DFT results

ScTiCuZn (F-43m) by r2SCAN meta-GGA => shear elastic modulus 40.4 GPa, Young's modulus of elasticity 107 GPa, ν 0.33, mass density 5.64 g/cm3, bulk modulus (K) 103 GPa, Ranganathan–Ostoja-Starzewski anisotropy index 1.9
PbGeS3 (P21/c) by r2SCAN+rVV10 => C46 -1.7 GPa
BiFe(AsO4)2 (I-4m2) by r2SCAN+U => magnetic moment per atom 0.00 μB/atom
Na2CaCdSb2 (Pmc21) by r2SCAN+rVV10 => E above hull 0.0 meV atom⁻¹, E_coh per atom 2.64 eV atom⁻¹, mass density 4.45 g/cm3, heat of formation with spin-orbit effects included -0.740 eV atom⁻¹
Pt5Cu2Ga (Pbam) by r2SCAN meta-GGA => Pt 5d PDOS per atom integrated over occupied states 9.1, centroid of the occupied Pt 5d PDOS (EF = 0) -3.29 eV, Cu 3d PDOS per atom integrated over occupied states 9.7, centroid of the occupied Cu 3d PDOS (EF = 0) -2.44 eV, Ga 4s PDOS per atom integrated over occupied states 1.2, centroid of the occupied Ga 4s PDOS (EF = 0) -7.73 eV
Pb2NiNpO8 (Cmmm) by r2SCAN+U => effective mass of electrons 1.60 m0
CrV4Se8 (F-43m) by HSE06 hybrid DFT => calculated bandgap 0.00 eV
Sc2MgAu4Ga (R-3m) by r2SCAN meta-GGA => plasma frequency 4.60 eV, rms band velocity at the Fermi level 6.04 ×10⁵ m/s, bulk resistivity × electron mean free path 15.5 ×10⁻¹⁶ Ω m², minimum plasma frequency 4.45 eV, max. plasma freq. 4.67 eV, product of resistivity and electron mean free path along the most favourable axis 15.1 ×10⁻¹⁶ Ω m²